Computed values

Task: estimate the r2SCAN meta-GGA result for Ba₅CaAu₃ [No. 10].
Answer: N(E_F) 0.75 per eV per atom

Task: estimate the r2SCAN meta-GGA result for LaSc₂Pd₉ [No. 123].
Answer: N(E_F) 0.41 per eV per atom

Task: estimate the r2SCAN meta-GGA result for HfNi15Al4 [P4/mmm].
Answer: N(E_F) 0.55 per eV per atom

Task: estimate the r2SCAN meta-GGA result for Ca₂Ni₄RhGe₃ [No. 115].
Answer: N(E_F) 0.80 per eV per atom

Task: estimate the r2SCAN meta-GGA result for Ti₄C₂ON [No. 166].
Answer: N(E_F) 0.42 per eV per atom

Task: estimate the r2SCAN meta-GGA result for BaPdH₄ [No. 63].
Answer: N(E_F) 0.25 per eV per atom

Q: What does r2SCAN meta-GGA give for Y₂Ru₂Ga [No. 71]?
A: The N(E_F) is 0.71 per eV per atom.

Q: What does r2SCAN meta-GGA give for Ta₂Nb₃Mo₂ [No. 166]?
A: The N(E_F) is 0.94 per eV per atom.

Q: What does r2SCAN meta-GGA give for Ni₂RhPd [No. 47]?
A: The N(E_F) is 0.93 per eV per atom.

Task: estimate the r2SCAN meta-GGA result for Pr3Ni [Pnma].
Answer: N(E_F) 0.93 per eV per atom

Q: What does r2SCAN meta-GGA give for Mg₂Pt₉Cu [No. 123]?
A: The N(E_F) is 0.85 per eV per atom.

Q: What does r2SCAN meta-GGA give for Ti₄MoMn₅ [No. 123]?
A: The N(E_F) is 0.58 per eV per atom.